First-principles data

compound; space group; theory; result
β-CuBr; P63mc; SevenNet-l3i5 (machine-learned potential); "cell volume 92.45 Å³; number of atoms in the cell 4"
Ti3MoN4; C2/m; DFT (PBEsol); cell volume (Z = 2) 150.9 Å³
monoclinic Ta₂O₅; C2; r²SCAN+rVV10; cell volume (14 atoms) 152.6 Å³
monoclinic Cs₂CaCd₂Se₄; C2/m; DFT (PBEsol); "cell volume 557.2 Å³; number of atoms in the cell 18; volume per atom 30.95 Å³"
monoclinic AsSeCl; P2₁/c; r²SCAN+rVV10; "cell volume 311.3 Å³; number of atoms in the cell 12"
monoclinic Zr₃Pt₂Ni; P2₁/m; DFT (PBEsol); cell volume (Z = 2) 214.7 Å³
tetragonal CuGaSi₂As₄; I4̄; hybrid DFT (HSE06); "cell volume 338.4 Å³; number of formula units Z 2; volume per atom 21.15 Å³"
trigonal NiTeSe; P3m1; DFT (PBE); cell volume (Z = 1) 63.82 Å³
KRbAu2; Fm-3m; PET-MAD-S 1.6 (machine-learned potential); "cell volume 508.1 Å³; number of formula units Z 4; volume per atom 31.76 Å³"
cubic Ta₅W₃; Im3̄m; EAM (force field); cell volume (16 atoms) 272.8 Å³
hexagonal Zr₄SnC₃; P6₃/mmc; DFT (r2SCAN); "cell volume 249.4 Å³; number of formula units Z 2"
hexagonal ZrFe₆Ge₆; P6/mmm; MACE-MPA-0 (machine-learned potential); "cell volume 180.0 Å³; number of formula units Z 1"
tetragonal LiCuAl₂Se₄; I4̄; optB88-vdW; cell volume (16 atoms) 365.2 Å³
TaMo3N4; R-3m; DFT (r2SCAN); cell volume (hexagonal axes, 24 atoms) 247.6 Å³
tetragonal Cu₂Al₃; I4/mmm; DFT (r2SCAN); cell volume (Z = 2) 137.5 Å³
tetragonal Zr₂Pt₂AlBi; I4̄2d; DFT (r2SCAN); cell volume (Z = 4) 514.8 Å³
rhombohedral Ho₅Cr₂B₆; R3̄m; DFT (PBE); "cell volume (hexagonal axes) 592.4 Å³; number of formula units Z 3"
monoclinic NaLiZnSe₂; C2/m; DFT (r2SCAN); cell volume (Z = 4) 443.2 Å³
monoclinic Co₄Ni₈Rh; C2/m; DFT (r2SCAN); "cell volume 283.7 Å³; number of formula units Z 2"
orthorhombic Zr₂Zn₃Al₃; Pmmm; DFT (r2SCAN); "cell volume 132.8 Å³; number of atoms in the cell 8; volume per atom 16.61 Å³"
cubic NbRh₂Al; Fm3̄m; BLYP; "cell volume 253.9 Å³; number of atoms in the cell 16"
tetragonal BaAuNiAs₂; I4̄m2; DFT (PBEsol); cell volume (Z = 2) 208.2 Å³
monoclinic In₂Ga₃P₃Te₃; Cm; hybrid DFT (HSE06); cell volume (Z = 2) 596.4 Å³
alpha-As; -; DFT (PBE); cell volume (hexagonal axes, 6 atoms) 136.4 Å³
Ni4Sn5Ge3; P-43m; r²SCAN+SOC; cell volume (12 atoms) 219.8 Å³
monoclinic BaZnVF₇; P2₁/c; r²SCAN+rVV10; "cell volume 516.4 Å³; number of atoms in the cell 40; volume per atom 12.91 Å³"
hexagonal HfB₂; -; DFT (PBE); "cell volume (3 atoms) 29.83 Å³; volume per atom 9.943 Å³"
tetragonal MgIrLi₂; I4/mmm; PET-MAD-S 1.6 (machine-learned potential); "cell volume 115.0 Å³; number of atoms in the cell 8"
trigonal SrRu₂O₆; P3̄1m; MACE-MPA-0 (machine-learned potential); "cell volume 131.0 Å³; number of formula units Z 1"
HfSiO4; I41/amd; r²SCAN+rVV10; "cell volume (24 atoms) 257.0 Å³; volume per atom 10.71 Å³"
orthorhombic CaPb₂O₂Br₂; Pnma; r²SCAN+rVV10; "cell volume 756.0 Å³; number of atoms in the cell 28; volume per atom 27.00 Å³"
monoclinic Ag₂Cu₃InSn₂; Pm; PET-OMAD-S (machine-learned potential); "cell volume 139.7 Å³; number of formula units Z 1"